[PW91] TiHf2CN2 (space group Imm2, no. 44): unit-cell volume (12 atoms) = 137.2 Å³
[DFT-LDA] SnHf3O8 (space group P-43m, no. 215): unit-cell volume (Z = 1) = 127.8 Å³
[r2SCAN meta-GGA] 6H-BaTcO3 (space group P63/mmc): unit-cell volume (Z = 6) = 406.8 Å³, volume per atom = 13.56 Å³
[r2SCAN meta-GGA] AuVO3 (space group Pbcm): unit-cell volume = 327.4 Å³, number of formula units Z = 4
[DFT (PBEsol)] Sc3In3Sb2Se4 (space group P-1): unit-cell volume = 300.7 Å³, number of atoms in the cell = 12
[r2SCAN meta-GGA] GaAgSi3H2Br2Cl (space group P-1, no. 2): unit-cell volume = 443.6 Å³, number of formula units Z = 2
[MACE-MPA-0 (machine-learned potential)] NbTaCN (space group P3m1, no. 156): unit-cell volume = 45.24 Å³, number of atoms in the cell = 4, volume per atom = 11.31 Å³
[r2SCAN meta-GGA] MnTiH4 (space group P4/mmm, no. 123): unit-cell volume = 41.16 Å³, number of formula units Z = 1